Simulation summary

r2SCAN predicts that Na₃Sr₂CaIn₃O₉ in C2 has a cell volume of 969.1 Å³ and a number of formula units Z of 4. PBEsol gives BaEuHf₂O₆ in P4/mmm a unit cell volume of 139.8 Å³, a number of atoms in the cell of 10 and a volume per atom of 13.98 Å³. LAK predicts that B2 RuAl in Pm-3m has a volume of the conventional unit cell (2 atoms) of 27.29 Å³. r2SCAN predicts that ZrNi₂Al in Fm-3m has a unit cell volume of 225.2 Å³, a number of atoms in the cell of 16 and a volume per atom of 14.07 Å³. HSE06 predicts that HfAuGa in F-43m has a unit cell volume (12 atoms) of 242.3 Å³. r2SCAN predicts that PdTl in P6₃/mmc has a volume of the conventional unit cell of 79.36 Å³ and a number of atoms in the cell of 4. PBEsol gives ordered Pt₂Ge₀.₅Si₀.₅ in C2/m a unit-cell volume of 190.2 Å³ and a number of atoms in the cell of 12. B3LYP predicts that K₂TlY₂ScS₆ in C2/m has a conventional cell volume of 625.9 Å³, a number of formula units Z of 2 and a volume per atom of 26.08 Å³. r2SCAN predicts that Ta₂VW₆As in P4/nmm has a cell volume (Z = 2) of 321.6 Å³. PBEsol predicts that BiS₂ in C2/c has a conventional cell volume (24 atoms) of 586.2 Å³ and a volume per atom of 24.43 Å³. r2SCAN+U predicts that FeV2SbO8 in Cmmm has a cell volume V of 250.3 Å³, a number of formula units Z of 2 and a volume per atom of 10.43 Å³. r2SCAN+D3(BJ) gives ZrTeFI in R3m a unit cell volume (hexagonal axes) of 302.6 Å³ and a number of formula units Z of 3. r2SCAN+rVV10 gives Ag2ZnBr4 in I-42m a unit-cell volume of 407.5 Å³ and a number of atoms in the cell of 14. HSE06 predicts that Ag₂CuAl₃ in P3m1 has a volume of the conventional unit cell of 95.17 Å³ and a number of atoms in the cell of 6. PBEsol gives Sn₇S₂SeTe₄ in R3m a unit cell volume (hexagonal axes) of 1178 Å³ and a number of formula units Z of 3. PBE gives Tl9Sb2AsS9 in P3m1 a cell volume V (21 atoms) of 632.0 Å³. r2SCAN gives Mo₅N₄ in Pmmn a unit cell volume (Z = 4) of 386.6 Å³. WC predicts that ZnGa₆SiN₈ in Pm has a volume of the unit cell of 180.0 Å³ and a number of formula units Z of 1. r2SCAN+rVV10 predicts that PdSeS in P2₁ has a unit cell volume of 123.5 Å³ and a number of atoms in the cell of 6. r2SCAN gives YCo₃Ag₃ in Cmcm a unit cell volume (Z = 20) of 2269 Å³. r2SCAN predicts that BaZn₂Bi₂ in I4/mmm has a unit cell volume (Z = 2) of 294.6 Å³. r2SCAN predicts that MgPtSi6 in R-3 has a volume of the unit cell (hexagonal axes) of 402.5 Å³ and a number of atoms in the cell of 24. MACE-MPA-0 (machine-learned potential) predicts that Co7Si4 in P-6m2 has a cell volume V of 125.8 Å³ and a number of formula units Z of 1. PET-OMAD-S (machine-learned potential) gives ScZnPO in P4/nmm a cell volume V of 114.9 Å³ and a number of formula units Z of 2. HSE06 predicts that Cd₄ZnHgSe₅Te in Cm has a unit-cell volume (Z = 2) of 697.2 Å³. r2SCAN predicts that Be₃Hf₂O₇ in P-42₁m has a unit cell volume of 217.4 Å³ and a number of formula units Z of 2. HSE06+D3 predicts that Li2Pt3B in P4332 has a cell volume V (24 atoms) of 297.1 Å³. SevenNet-0 (machine-learned potential) gives Hf₂N in Pnnm a cell volume (6 atoms) of 92.14 Å³. PET-OMat-S (machine-learned potential) gives Ag₃NbSeTe₃ in R3m a volume of the conventional unit cell (hexagonal axes) of 653.2 Å³ and a number of formula units Z of 3. PBEsol predicts that ordered Ta₀.₅Nb₀.₅N in Pmm2 has a cell volume of 42.61 Å³ and a number of atoms in the cell of 4. r2SCAN gives Nb4Ge2C in Pbam a cell volume V (Z = 2) of 223.0 Å³ and a volume per atom of 15.93 Å³. r2SCAN+rVV10 predicts that Rh3V2O10 in P-421m has a conventional cell volume of 301.5 Å³, a number of formula units Z of 2 and a volume per atom of 10.05 Å³.